Task: estimate the r²SCAN result for Au6 Ga1 Y1 in C2/m, monoclinic.
Answer: Vzz(Y) 2.57 ×10²¹ V/m², EFG asymmetry (Y) 0.18, Vzz(Ga) -7.79 ×10²¹ V/m², EFG asymmetry (Ga) 0.59, magnitude of e²qQ/h at the Ga site 32.2 MHz and frequency of the uppermost Ga NQR line 17.0 MHz

Q: What does r2SCAN+U give for Ca1 La2 Mo1 O6 in P21/c, monoclinic?
A: The formation energy is -3.2 eV/atom.

Q: What does r2SCAN+rVV10 give for As1 La4 P3 in Cmmm, orthorhombic?
A: The La 5d contribution to N(EF) in states per eV per La atom is 0.010, the La 4f contribution to N(EF) in states per eV per La atom is 0.004, the As 4s contribution to N(EF) in states per eV per As atom is 0.00, the As 4p contribution to N(EF) in states per eV per As atom is 0.024 and the P 3p contribution to N(EF) in states per eV per P atom is 0.018.

Task: estimate the r2SCAN+SOC result for Ni9 Sc2 Zr1 in P63/mmc, hexagonal.
Answer: net spin magnetization 0.08 T

Task: estimate the r²SCAN result for Ga2 Ir2 Mg1 Sc1 in P-3m1, trigonal.
Answer: hyperbolic bandwidth 0.00 eV and average interband dielectric loss factor ε″ over the 800–2500 nm band 31

Q: What does HISS give for Ba2HfMnO6 in Fm-3m (remark: not the ground state)?
A: The lowest ω_opt(Γ) (< 0 if imaginary) is 138.3 1/cm.

Q: What does HSE give for Ba1 N1 O2 Ta1 in P4/mmm, tetragonal?
A: The computed band gap Eg is 1.6 eV.
Experimentally, Ba1 N1 O2 Ta1 (perovskite, Pm-3m) has an optical gap of 1.9 eV (powder, from absorption onset wavelength, diffuse reflectance).

Q: What does HSE12s give for Ag2 Cu1 Pt3 in P-3m1, trigonal ([11-20] axis strained uniaxially by -1%)?
A: The N(E) within ~0.2 eV of EF is 0.305 states/eV per atom, the E_strain is 1.195 meV/atom and the longitudinal stress in uniaxial tension (+) or compression (−) is -2.566 GPa.

Task: estimate the r²SCAN result for K2DyHoO4 in P2/m (remark: 4f levels left out).
Answer: energy above hull (E_hull) 0.0 meV/atom and density ρ 6.14 g/cm3

Q: What does r2SCAN+rVV10 give for Cd3GeBr8 in R-3m?
A: The formation energy is -0.9 eV/atom.

Q: What does r²SCAN give for Co3 Ir7 in C2/m, monoclinic?
A: The maximum local moment m_max is 1.97 μ_B, the magnetic polarization J is 0.00 T, the abs((N_↑ − N_↓)/(N_↑ + N_↓)) at EF is 0.00 % and the lowest energy among non-FM spin configurations, referenced to FM is -44.5 meV per magnetic atom.

Task: estimate the r²SCAN result for Al4 Ga3 La2 Mg1 in P-4m2, tetragonal.
Answer: La 5d contribution to N(EF) in states per eV per La atom 1.00, La 4f contribution to N(EF) in states per eV per La atom 0.21, Ga 4s contribution to N(EF) in states per eV per Ga atom 0.15, Ga 4p contribution to N(EF) in states per eV per Ga atom 0.28 and Al 3p contribution to N(EF) in states per eV per Al atom 0.30

Task: estimate the GGA-PBEsol result for Te substituting for I (5-fold site) in Ba4PoI4 in C2/m (1 in 12).
Answer: N(E) within ~0.4 eV of EF 0.436 states/eV per atom

Task: estimate the GGA-PBEsol result for Hf1 Li2 Na2 O4(001) in C2/m, monoclinic (18.4 Å thick layer) (remark: doubtful: two programs disagree under PBEsol).
Answer: surface EA 1.1 eV

Task: estimate the r2SCAN+U+rVV10 result for Co1 Cu1 F6 in C2/m, monoclinic.
Answer: total magnetic moment per atom 0.0 μB per atom

Q: What does r²SCAN give for Co1 In1 Ta1 Ti1 in P4mm, tetragonal (remark: doubtful: it includes the strain energy of another functional's geometry)?
A: The formation energy is -0.1 eV/atom.